DFT results

MgZnGe in Pnma / DFT-r2SCAN / volume-specific absorption cross-section σ_abs/V of a small sphere in H₂O (400–700 nm): 4.9 μm²/μm³ / volume-specific absorption cross-section σ_abs/V of a small sphere in H₂O (700–1350 nm): 1.5 μm²/μm³
orthorhombic ZnRb2H4 in #62, Li(i) defect / r2SCAN with HSE06 band edges / number of unpaired electrons in the +1 charge state: 0.00 / number of unpaired electrons in the 0 charge state: 1
cubic Al7Mg in #225 / DFT-r2SCAN / E_f: 0.01 eV/atom
gallium antimonide / r2SCAN+D4 / E_f: -0.21 eV/atom [observed: formation enthalpy = -43.9 kJ/mol (zincblende, 300 K)]